First-principles data

compound; space group; functional; result
olivine-type sodium tetrafluoroberyllate; -; r2SCAN; "rms vibrational amplitude of sodium along a single axis at T = 298 K 0.124 Å; rms vibrational amplitude of beryllium along a single axis at T = 298 K 0.104 Å; rms vibrational amplitude of fluorine along a single axis at T = 298 K 0.120 Å"
YAg3Te3; R-3; r2SCAN+rVV10; "rms vibrational amplitude of silver along a single axis at T = 298 K 0.170 Å; rms vibrational amplitude of yttrium along a single axis at T = 298 K 0.126 Å; rms vibrational amplitude of tellurium along a single axis at T = 298 K 0.123 Å"